[the study of a defect (r²SCAN, along one configuration coordinate)] monoclinic In₂HgCu₂S₅ (Cm), substitutional Ru on the Hg site: defect emission linewidth (FWHM) at T = 300 K = 0.22 eV, Huang–Rhys parameter S of the defect center = 5.6
[the study of a defect (r²SCAN+rVV10, along one configuration coordinate)] Cu2InAlTe4 (I-4), Co on Cu's site: defect emission linewidth (FWHM) at T = 300 K = 0.33 eV, Huang–Rhys parameter S of the defect center = 38.7
[the study of a defect (r²SCAN, along one configuration coordinate)] Te2O5 (P21), Ta on Te's site: defect emission linewidth (FWHM) at T = 300 K = 0.65 eV, Huang–Rhys parameter S of the defect center = 13.3
[the study of a defect (r²SCAN+rVV10, along one configuration coordinate)] Cu3Ga3Te4Se2 (C2), Cr on Cu's site: defect emission linewidth (FWHM) at T = 300 K = 0.17 eV, Huang–Rhys parameter S of the defect center = 5.2
[the study of a defect (r²SCAN, along one configuration coordinate)] zircon-type scandium orthovanadate, substitutional Mg on the Sc site: defect emission linewidth (FWHM) at T = 300 K = 0.54 eV, Huang–Rhys parameter S of the defect center = 9.5
[the study of a defect (r²SCAN, along one configuration coordinate)] Ag2Ga2SeS3 (C2), Cr on Ga's site: defect emission linewidth (FWHM) at T = 300 K = 0.32 eV, Huang–Rhys parameter S of the defect center = 10.6